Calculated properties

Sr$_3$AlHO$_4$ (I4/mcm), holes by HSE06 with spin–orbit coupling -> highest power factor over relaxation time (300 K) 14 ×10¹⁰ W/(m K² s), highest power factor over relaxation time (600 K) 30 ×10¹⁰ W/(m K² s), highest power factor over relaxation time (900 K) 39 ×10¹⁰ W/(m K² s)
amorphous Si49Y30Al21 oxynitride with 32% N by r²SCAN+rVV10 (remark: a learned potential made the glass; this method failed its lab check; its conductivities tend to be low) -> Allen-Feldman thermal conductivity (600 K) 1.05 W/(m K)
Bi5CoFe4O15 (P1) by r²SCAN+U -> formation energy -1.48 eV per atom
ScAg$_5$ (P-62m) by r2SCAN -> resistivity from phonons at 300 K (in the basal plane) 19.99 μΩ cm, resistivity from phonons at 300 K (along c) 11.81 μΩ cm, electron-phonon coupling constant λ 0.359, electrons' mean free path at 300 K 9.283 nm